We ran DFT-r2SCAN on orthorhombic Ge2 Ir1 Ru1 Y2 (Pmc2$_{1}$) and found that its bulk elastic modulus is 137 GPa. When tetragonal As1 Se1 Th1 (P4/nmm) is calculated with DFT-r2SCAN, the bulk elastic modulus is 91 GPa. We ran DFT-r2SCAN on tetragonal Ba1 Ga2 Ru1 Zn1 (P4/mmm) and found that its bulk elastic modulus is 78 GPa. We ran WC on tetragonal B1 Cd3 N3 (P4/mmm) and found that its bulk elastic modulus is 121 GPa. When Ba2Ge (Pnma) is calculated with DFT-r2SCAN, the bulk elastic modulus is 24 GPa. We ran DFT-r2SCAN on Pt10In5Ga (P2/m) and found that its bulk elastic modulus is 184 GPa. We ran Stillinger-Weber (force field) on ZnHg2SeTe2 (P3m1) and found that its bulk elastic modulus is 48 GPa. When La3NSe3 (Pnma) is calculated with r2SCAN+rVV10, the bulk elastic modulus is 51 GPa. We ran DFT (LDA) on Mg2TiVIr2Zn2 (P-4m2) (1 + 1 superlattice) and found that its bulk elastic modulus is 168 GPa. We ran DFT-r2SCAN on monoclinic Ca1 O6 Pb2 U1 (P2$_{1}$/c) and found that its bulk elastic modulus is 54 GPa. We ran r2SCAN+rVV10 on monoclinic C$_{2}$H$_{10}$F$_{7}$N$_{2}$Ta (C2/c) and found that its bulk elastic modulus is 24 GPa. We ran DFT-r2SCAN on tetragonal Ag1 Rh2 Zn9 (P4/mmm) and found that its bulk elastic modulus is 130 GPa. When rhombohedral Ag1 F6 Ir1 (R$\bar{3}$) is calculated with DFT-r2SCAN, the bulk elastic modulus is 20 GPa. When tetragonal Hf4 Sc1 Zn5 (P4/mmm) is calculated with DFT-r2SCAN, the bulk elastic modulus is 115 GPa. We ran DFT-r2SCAN on tetragonal Al1 Ti3 Zn2 (P4/mmm) and found that its bulk elastic modulus is 116 GPa. When orthorhombic Co5 P3 Y1 (Pnma) is calculated with DFT-r2SCAN, the bulk elastic modulus is 197 GPa.